{"formula": "orthorhombic V3W3B4 (vanadium tungsten boride)", "sg": "Amm2, #38", "xc": "DFT-r2SCAN", "shear modulus [GPa]": 226, "Young's modulus [GPa]": 548, "Poisson's ratio (μ)": 0.21, "mass per unit volume [g cm⁻³]": 11.7, "K [GPa]": 318, "universal anisotropy index A^U": 0.06}
{"formula": "MoCo4Al3", "sg": "P4/mmm", "xc": "SevenNet-0 (machine-learned potential)", "lowest optical-branch frequency at the BZ center (negative for an imaginary mode) [1/cm]": 64.35}
{"formula": "Sr3Cu2O4", "sg": "C2/c", "xc": "DFT-r2SCAN", "enthalpy of formation [eV per atom]": -2.1}
{"formula": "F-43m GaAs(110) on P-4m2 AlInP2(100) [zincblende (110)]", "xc": "r²SCAN+rVV10", "work of separation (WoS) [J/m^2]": 1.96, "shortest interatomic distance across the interface [Å]": 2.36, "dipole at the interface [eV]": -0.06}
{"formula": "rhombohedral Sr3Os2O9 (strontium osmium oxide)", "sg": "R-3m, #166", "xc": "DFT-r2SCAN", "density of electronic states at ε_F [per eV per atom]": 0.42}
{"formula": "tetragonal intermetallic PdPt15Cu4", "sg": "P4/mmm, #123", "xc": "DFT-r2SCAN", "R at λ = 450 nm [%]": 68, "R at λ = 550 nm [%]": 74, "R at λ = 633 nm [%]": 75, "R at λ = 650 nm [%]": 75}
{"formula": "Li3Ce2US6", "sg": "C2/m", "xc": "DFT-r2SCAN", "largest on-site spin moment (sphere-integrated) [μB]": 2.49}
{"formula": "InGaAl2N3P", "sg": "Pm", "xc": "DFT-PBEsol", "mass per unit volume [g cm⁻³]": 4.678, "mean distance to the closest neighbouring atom [Å]": 2.024, "a-axis lattice constant [Å]": 5.570, "unit-cell parameter b [Å]": 3.326, "cell parameter along the c axis [Å]": 5.973, "cell angle beta (conventional cell) [degrees]": 92.19}
{"formula": "cubic intermetallic ScFeCo4", "sg": "F-43m, #216", "xc": "DFT-r2SCAN", "N_3d(E_F) of Sc in states/(eV·Sc atom)": 0.45, "N_3d(E_F) of Fe in states/(eV·Fe atom)": 0.84, "N_3d(E_F) of Co in states/(eV·Co atom)": 0.92}
{"formula": "rhombohedral Rb4SrF6 (rubidium strontium fluoride)", "sg": "R-3c, #167", "xc": "DFT-HSE06", "calculated E_g (direct) [eV]": 7.88, "calculated E_g (with SOC) [eV]": 7.86}
{"formula": "monoclinic As1 P3 Si2 Zn2", "sg": "C2, #5", "xc": "DFT-r2SCAN", "maximum phonon frequency at Γ (simulation cell) [1/cm]": 483.8, "ΔE_mix vs. I-42d ZnSiP2 and I-42d ZnSiAs2 [meV per atom]": 4.152}
{"formula": "β-strontium cyanamide", "xc": "DFT-r2SCAN", "dE_g/dP [meV/GPa]": 45.4, "calculated volumetric deformation potential of the energy gap [eV]": -2.70, "calculated direct band gap deformation potential ∂E_g,dir/∂ln V [eV]": -3.50, "K [GPa]": 59.5}